First-principles data

[r2SCAN] triclinic lanthanum copper manganese oxide (LaCu3Mn4O12) in P1, No. 1: volume of the conventional unit cell (20 atoms) = 217.0 Å³, volume per atom = 10.85 Å³
[PBEsol] MnCr2WO8 in Cmmm (remark: not the ground state): cell volume = 238.1 Å³, number of atoms in the cell = 24, volume per atom = 9.923 Å³
[r2SCAN] hexagonal Fe-Pd compound Fe2Pd7 in P-62m, No. 189: volume of the unit cell = 131.0 Å³, number of formula units Z = 1
[PBE+D3(BJ)] monoclinic gold aluminum chloride (AuAlCl4) in C2/m, No. 12: volume of the unit cell = 277.4 Å³, number of atoms in the cell = 12
[LDA] trigonal indium gallium aluminum arsenide (InGa3Al2As6) in P3m1, No. 156: unit cell volume (Z = 1) = 277.3 Å³, volume per atom = 23.11 Å³
[r2SCAN] Ba7ZnW8O32 in P1: unit cell volume (Z = 1) = 793.9 Å³
[SevenNet-l3i5 (machine-learned potential)] Si2CGe in Cm (remark: doubtful: it relaxed to a cell whose proportions differ from the given one's by over 8%): unit cell volume (Z = 4) = 246.5 Å³, volume per atom = 15.41 Å³
[r2SCAN+rVV10] Cs2PdF4 in C2/m: cell volume V (Z = 2) = 305.8 Å³
[PBEsol] trigonal zirconium molybdenum nitride (ZrMo3N4) in P-3m1, No. 164: cell volume V = 82.21 Å³, number of formula units Z = 1
[r2SCAN+rVV10] monoclinic Fr4As2S5 in Cm, No. 8: unit cell volume = 858.2 Å³, number of formula units Z = 2
[r2SCAN] L21 Co2TiAl: unit-cell volume = 197.1 Å³, number of atoms in the cell = 16
[r2SCAN] demicheleite-(Br) (bismuth sulfobromide): volume of the unit cell = 346.0 Å³, number of formula units Z = 4, volume per atom = 28.83 Å³
[r2SCAN+rVV10] tetragonal copper indium telluride (Cu3InTe4) in P-4m2, No. 115: volume of the conventional unit cell (Z = 1) = 216.3 Å³
[SevenNet-0 (machine-learned potential)] tetragonal potassium scandium selenide (KScSe2) in P4/mbm, No. 127: conventional cell volume (8 atoms) = 237.4 Å³
[r2SCAN] monoclinic KAc(NH2)4 in C2/c, No. 15: unit cell volume = 719.0 Å³, number of formula units Z = 4, volume per atom = 12.84 Å³
[r2SCANh] hexagonal copper indium aluminum oxide (CuIn8Al7O24) in P-6m2, No. 187: cell volume V = 432.8 Å³, number of atoms in the cell = 40, volume per atom = 10.82 Å³